Computed values

1. V3Mn4Al (Pmmm): r2SCAN+rVV10 volume increase of the magnetic state relative to the nonmagnetic state 15.03 %, degree of lattice deformation between the magnetic and nonmagnetic structures 2.84 %